Simulation summary

Ba2Nd7P6 (space group R-3m) by r2SCAN+rVV10 => V/N 31.0 A^3/atom
La2ZnGa4Al3 (space group P-4m2) by r2SCAN => 450 nm reflectance 61 %, 550 nm reflectance 60 %, 633 nm reflectance 61 %, 650 nm reflectance 61 %
Cd2Sn2AsP3 (space group C2), mobile electrons by HSE06 with spin–orbit coupling => max. power factor/τ (T = 300 K) 1.1 ×10¹⁰ W/(m K² s), max. power factor/τ (T = 600 K) 2.8 ×10¹⁰ W/(m K² s), max. power factor/τ (T = 900 K) 6.1 ×10¹⁰ W/(m K² s)
La3Sc2Ge3 (space group P63/mcm) by r2SCAN => V/N 26.3 A^3/atom